First-principles data

Formula; Space group; Functional; Result; expt.
BaBiCuSe3; P21/m; r2SCAN shifted to the HSE06 gap + spin-orbit coupling; "n(0) 3.06; electronic dielectric constant 9.35; n at 589 nm 3.54; long-wavelength Δn 0.237; birefringence at a wavelength of 589 nm 0.359; absorption threshold for vertical transitions at α = 1 μm⁻¹ 1.22 eV"; -
Cl5NaNpRb; C2/c; r2SCAN+rVV10 shifted to the HSE06 gap; "n(0) 1.61; electronic dielectric constant 2.59; n at 589 nm 1.63; long-wavelength Δn 0.021; birefringence at a wavelength of 589 nm 0.023; Abbe number Vd 40"; -
Ni3O8P2; P-1; r2SCAN+U shifted to the HSE06 gap; "n(0) 1.76; electronic dielectric constant 3.11; n at 589 nm 1.79; long-wavelength Δn 0.043; birefringence at a wavelength of 589 nm 0.046; Abbe number Vd 43"; -
Cl5CoKMg; C2/c; r2SCAN+U+rVV10 shifted to the HSE06 gap; "n(0) 1.68; electronic dielectric constant 2.81; n at 589 nm 1.70; long-wavelength Δn 0.022; birefringence at a wavelength of 589 nm 0.025; Abbe number Vd 42"; -
Ba2HfO4; Pbam; r2SCAN shifted to the HSE06 gap; "n(0) 1.97; electronic dielectric constant 3.90; n at 589 nm 2.01; long-wavelength Δn 0.048; birefringence at a wavelength of 589 nm 0.054; Abbe number Vd 39"; -
AuPS2; Cm; r2SCAN+rVV10 shifted to the HSE06 gap; "n(0) 3.42; electronic dielectric constant 11.7; n at 589 nm 3.86; long-wavelength Δn 1.141; birefringence at a wavelength of 589 nm 1.395; absorption threshold for vertical transitions at α = 1 μm⁻¹ 1.23 eV"; -
Rb2UO2Cl4; C2/m; r2SCAN+rVV10 shifted to the HSE06 gap; "n(0) 1.73; electronic dielectric constant 2.98; n at 589 nm 1.76; long-wavelength Δn 0.028; birefringence at a wavelength of 589 nm 0.046; Abbe number Vd 32"; -
C30H22Cl4CuN8O4; P-1; r2SCAN+rVV10 shifted to the HSE06 gap; "n(0) 1.90; electronic dielectric constant 3.61; n at 589 nm 2.01; long-wavelength Δn 0.584; birefringence at a wavelength of 589 nm 0.746; absorption threshold for vertical transitions at α = 1 μm⁻¹ 3.04 eV"; -
C30H39N3O7; P1; r2SCAN+rVV10 shifted to the HSE06 gap; "n(0) 1.64; electronic dielectric constant 2.68; n at 589 nm 1.66; long-wavelength Δn 0.127; birefringence at a wavelength of 589 nm 0.139; Abbe number Vd 40"; -
C10H16Br6In2P2; Pm; r2SCAN+rVV10 shifted to the HSE06 gap; "n(0) 1.78; electronic dielectric constant 3.18; n at 589 nm 1.83; long-wavelength Δn 0.072; birefringence at a wavelength of 589 nm 0.082; Abbe number Vd 24"; -
CdNa2O4Sn; P2/m; r2SCAN shifted to the HSE06 gap; "n(0) 1.86; electronic dielectric constant 3.48; n at 589 nm 1.91; long-wavelength Δn 0.083; birefringence at a wavelength of 589 nm 0.091; Abbe number Vd 26"; -
As2CaCdSr; Cmc21; r2SCAN+rVV10 shifted to the HSE06 gap; "n(0) 3.03; electronic dielectric constant 9.17; n at 589 nm 3.63; long-wavelength Δn 0.075; birefringence at a wavelength of 589 nm 0.280; absorption threshold for vertical transitions at α = 1 μm⁻¹ 1.52 eV"; -
F3O3V2; P1; r2SCAN+U shifted to the HSE06 gap; "n(0) 2.07; electronic dielectric constant 4.31; n at 589 nm 2.22; long-wavelength Δn 0.095; birefringence at a wavelength of 589 nm 0.107; Abbe number Vd 7.3"; -
AsCl6CuFr2; Fm-3m; r2SCAN+rVV10 shifted to the HSE06 gap; "n(0) 2.36; electronic dielectric constant 5.59; n at 589 nm 2.68; absorption threshold for vertical transitions at α = 1 μm⁻¹ 2.77 eV; calculated E_onset − Eg 1.23 eV; absorption threshold for vertical transitions at α = 10 μm⁻¹ 2.79 eV"; -
Pb(OH)I; Pnma; r2SCAN shifted to the HSE06 gap + spin-orbit coupling; "n(0) 2.37; electronic dielectric constant 5.63; n at 589 nm 2.56; long-wavelength Δn 0.125; birefringence at a wavelength of 589 nm 0.175; Abbe number Vd 8.9"; -
Ca7GeN6; Pbcn; r2SCAN shifted to the HSE06 gap; "n(0) 2.31; electronic dielectric constant 5.33; n at 589 nm 2.44; long-wavelength Δn 0.014; birefringence at a wavelength of 589 nm 0.022; Abbe number Vd 12"; -
BrClO2Sr2Zn; I4mm; r2SCAN shifted to the HSE06 gap; "n(0) 1.87; electronic dielectric constant 3.50; n at 589 nm 1.90; long-wavelength Δn 0.017; birefringence at a wavelength of 589 nm 0.018; Abbe number Vd 39"; -
Ag2Cl6NaSb; R3; r2SCAN+rVV10 shifted to the HSE06 gap; "n(0) 2.00; electronic dielectric constant 3.99; n at 589 nm 2.07; long-wavelength Δn 0.045; birefringence at a wavelength of 589 nm 0.052; Abbe number Vd 19"; -
K2PmSe4Sm; P2/m; r2SCAN+rVV10 shifted to the HSE06 gap; "n(0) 2.30; electronic dielectric constant 5.28; n at 589 nm 2.46; long-wavelength Δn 0.138; birefringence at a wavelength of 589 nm 0.193; absorption threshold for vertical transitions at α = 1 μm⁻¹ 3.26 eV"; -
Mn5O8; C2/m; r2SCAN+U shifted to the HSE06 gap; "n(0) 2.23; electronic dielectric constant 4.97; n at 589 nm 2.35; long-wavelength Δn 0.328; birefringence at a wavelength of 589 nm 0.377; absorption threshold for vertical transitions at α = 1 μm⁻¹ 3.10 eV"; -
RbLi2InBr6; R-3; r2SCAN+rVV10 shifted to the HSE06 gap; "n(0) 1.76; electronic dielectric constant 3.10; n at 589 nm 1.80; long-wavelength Δn 0.021; birefringence at a wavelength of 589 nm 0.027; Abbe number Vd 26"; -
FrTlCl2; R-3m; r2SCAN+rVV10 shifted to the HSE06 gap; "n(0) 1.81; electronic dielectric constant 3.29; n at 589 nm 1.86; long-wavelength Δn 0.017; birefringence at a wavelength of 589 nm 0.018; Abbe number Vd 27"; -
Rb2Al2V2O9; P-1; r2SCAN shifted to the HSE06 gap; "n(0) 1.72; electronic dielectric constant 2.95; n at 589 nm 1.75; long-wavelength Δn 0.083; birefringence at a wavelength of 589 nm 0.091; Abbe number Vd 33"; -
ordered NaBr0.2Cl0.8; R-3m; r2SCAN shifted to the HSE06 gap; "n(0) 1.61; electronic dielectric constant 2.59; n at 589 nm 1.63; long-wavelength Δn 0.000; birefringence at a wavelength of 589 nm 0.000; Abbe number Vd 45"; -
CsTlGeO4; P21/m; r2SCAN shifted to the HSE06 gap; "n(0) 1.88; electronic dielectric constant 3.53; n at 589 nm 1.95; long-wavelength Δn 0.114; birefringence at a wavelength of 589 nm 0.129; Abbe number Vd 14"; -
K2HfTiO5; Cmc21; r2SCAN shifted to the HSE06 gap; "n(0) 1.84; electronic dielectric constant 3.38; n at 589 nm 1.87; long-wavelength Δn 0.016; birefringence at a wavelength of 589 nm 0.020; Abbe number Vd 38"; -
LiO4PbV; P21/m; r2SCAN+rVV10 shifted to the HSE06 gap; "n(0) 2.12; electronic dielectric constant 4.49; n at 589 nm 2.19; long-wavelength Δn 0.067; birefringence at a wavelength of 589 nm 0.079; Abbe number Vd 21"; -
TeZn; F-43m; r2SCAN+rVV10 shifted to the HSE06 gap; "n(0) 2.73; electronic dielectric constant 7.44; n at 589 nm 3.00; absorption threshold for vertical transitions at α = 1 μm⁻¹ 2.36 eV; calculated E_onset − Eg 0.03 eV; absorption threshold for vertical transitions at α = 10 μm⁻¹ 3.35 eV"; refractive index = 3.01 (cubic, point group -43m, single crystal, at 616 nm), electronic permittivity = 7.28 (300 K)
CsAgMnCl4; P21/m; r2SCAN+U+rVV10 shifted to the HSE06 gap; "n(0) 1.75; electronic dielectric constant 3.07; n at 589 nm 1.78; long-wavelength Δn 0.040; birefringence at a wavelength of 589 nm 0.042; Abbe number Vd 39"; -
KMnNpTe3; P21/m; r2SCAN+rVV10 shifted to the HSE06 gap; "n(0) 2.56; electronic dielectric constant 6.53; n at 589 nm 3.11; long-wavelength Δn 0.366; birefringence at a wavelength of 589 nm 1.192; absorption threshold for vertical transitions at α = 1 μm⁻¹ 1.96 eV"; -
BaIn2Sb4; Pnma; r2SCAN+rVV10 shifted to the HSE06 gap; "n(0) 4.48; electronic dielectric constant 20.0; n at 589 nm 4.66; long-wavelength Δn 0.952; birefringence at a wavelength of 589 nm 0.944; absorption threshold for vertical transitions at α = 1 μm⁻¹ 0.88 eV"; -
F6FrOs; R-3m; r2SCAN shifted to the HSE06 gap; "n(0) 1.56; electronic dielectric constant 2.44; n at 589 nm 1.58; long-wavelength Δn 0.013; birefringence at a wavelength of 589 nm 0.013; Abbe number Vd 45"; -